CeCuLiP₂ in No. 156 was studied in DFT-r2SCAN, where its energy above hull equals 33 meV/atom, its cohesive energy equals 4.23 eV/atom and its density equals 4.99 g/cm³.

Within DFT-r2SCAN, Dy(HCO2)3 in R3m is found to have a highest phonon frequency of 3071 cm-1, a mean phonon frequency of 841 cm-1, a Debye temperature of the mean phonon frequency of 1613 K, a widest phonon gap of 1364 cm-1, a zero point energy of 156.4 meV/atom and an isochoric specific heat at 298 K of 0.582 J/(g K).